TaW3 in Immm, #71 was studied in PBEsol, where its cell volume equals 128.6 Å³ and its number of formula units Z equals 2.
ordered Al0.5Ga0.5P in P-4m2, #115 was studied in PBEsol, where its unit-cell volume (4 atoms) equals 82.43 Å³.
Within r2SCAN, iron monoaluminide in P4/mmm, #123 is found to have a conventional cell volume (Z = 1) of 25.56 Å³.
Within rSCAN, C2GeSi in P3m1, #156 is found to have a volume of the unit cell of 89.11 Å³ and a number of formula units Z of 2.
rock-salt scandium(III) nitride in Fm-3m, #225 was studied in r2SCAN, where its unit cell volume (Z = 4) equals 91.00 Å³.
Within LDA, Li3Sn in Fm-3m is found to have a cell volume (16 atoms) of 263.3 Å³.
Within PBEsol, AgCl3Zn in P-31m, #162 is found to have a volume of the conventional unit cell of 218.0 Å³, a number of formula units Z of 2 and a volume per atom of 21.80 Å³.
Within HSE06, S5SnZn4 in Imm2, #44 is found to have a unit cell volume of 442.7 Å³, a number of formula units Z of 2 and a volume per atom of 22.14 Å³.
CsYS2 in R3m was studied in OFR2, where its unit cell volume (hexagonal axes, 12 atoms) equals 338.1 Å³.
Al2S6Zn3 in R3, #146 was studied in r2SCANh, where its unit cell volume (hexagonal axes, 33 atoms) equals 683.1 Å³ and its volume per atom equals 20.70 Å³.
Ti3Pd5 in P4/mmm was studied in vdW-DF3-opt1, where its conventional cell volume (Z = 1) equals 121.3 Å³.
TiSb2 in I4/mcm was studied in r2SCAN, where its unit cell volume (12 atoms) equals 260.4 Å³.
CrGaMn in I4mm, #107 was studied in r2SCAN, where its cell volume V equals 85.68 Å³, its number of formula units Z equals 2 and its volume per atom equals 14.28 Å³.
Within PBE+U, La2MnO7Ti in Cmc2_1, #36 is found to have a cell volume (44 atoms) of 556.2 Å³.
Cd7ZnSe8 in P3m1 was studied in Stillinger-Weber (force field), where its conventional cell volume equals 431.8 Å³ and its number of formula units Z equals 1.
Ga2BiSbO8 in Cmmm was studied in r2SCAN, where its volume of the unit cell (24 atoms) equals 269.6 Å³ and its volume per atom equals 11.23 Å³.
Within r2SCAN+U+rVV10, Br8Ca2MnSr in P2/m, #10 is found to have a conventional cell volume of 380.5 Å³ and a number of atoms in the cell of 12.
Within r2SCAN+rVV10, HNSi in Pca2_1, #29 is found to have a volume of the conventional unit cell of 132.7 Å³, a number of formula units Z of 4 and a volume per atom of 11.06 Å³.
Within MACE-MPA-0 (machine-learned potential), FeLaRuSi2 in I-4m2, #119 is found to have a unit cell volume (Z = 2) of 171.8 Å³.
HfMnPt2 in P4/mmm, #123 was studied in r2SCAN, where its unit cell volume equals 66.32 Å³ and its number of formula units Z equals 1.
BaO2Sr in I4_1/amd, #141 was studied in HSE06, where its volume of the unit cell equals 306.4 Å³ and its number of formula units Z equals 4.
AlCuGaPt in F-43m, #216 was studied in PBEsol, where its cell volume equals 220.2 Å³ and its number of atoms in the cell equals 16.
Within revPBE, GeSi5 in Imm2, #44 is found to have a conventional cell volume (12 atoms) of 254.8 Å³.
LaPt5 in P6/mmm, #191 was studied in PBE, where its unit cell volume equals 113.9 Å³, its number of formula units Z equals 1 and its volume per atom equals 18.99 Å³.